Task: estimate the SevenNet-0 (machine-learned potential) result for Zn2Li3 (space group #166).
Answer: unit cell volume (hexagonal axes, 15 atoms) 228.4 Å³